compound  space group  case  theory  result
BaCa2Se3  P-3m1  -  r2SCAN+rVV10  ratio of bulk to shear moduli (K/G) 1.59; speed of longitudinal sound waves 4.53 km/s; shear wave velocity 2.65 km/s; Debye sound velocity v_D 2.94 km/s; Debye temperature T_D 285 K; theoretical minimum κ_L 0.58 W/m-K
Ba3OS2  P-3m1  -  LDA  formation energy per atom -2.40 eV atom⁻¹
BaSeF6  R-3m  electrons  HSE06+SOC  S at carrier concentration 1e+18 cm⁻³ and T = 600 K -780 μV/K; S at carrier concentration 1e+19 cm⁻³ and T = 600 K -582 μV/K; S at carrier concentration 1e+20 cm⁻³ and T = 600 K -384 μV/K; S at carrier concentration 1e+21 cm⁻³ and T = 600 K -191 μV/K
CsSrSiO3(OH)  P21  (10-1) surface plane  r2SCAN  valence band maximum below the vacuum level 4.17 eV
HfTi3Bi3  R-3  -  r2SCAN  net magnetic moment μ 0.47 Bohr magnetons per atom
Cs3TbTm2Te6  C2/m  -  r2SCAN+rVV10 shifted to the HSE06 gap  n(589 nm, E ⊥ ab) 2.61; refractive index n along [010] at λ = 589 nm 2.80; refractive index n_a at 589 nm 2.80
AgZnGaTe3  Cm  strontium at the silver position (SrAg)  HSE06  (+1/0) defect level above the top of the valence band 0.96 eV; (+1/0) defect level below the bottom of the conduction band 0.01 eV
C12H8S4  P-1  -  r2SCAN+rVV10  mean on-site force constant Φ_ii of C 735 N/m; mean on-site force constant Φ_ii of H 227 N/m; mean on-site force constant Φ_ii of S 223 N/m